Experimental results

Q: What unit-cell volume has been measured for MgTe (wurtzite, P63mc, Z = 2, 300 K)?
A: 131.6 Å³, or 32.91 Å³ per atom.